Computed values

PET-MAD-S 1.6 (machine-learned potential) predicts that Ga2AlN3 (#156) has a cell volume V (6 atoms) of 66.39 Å³.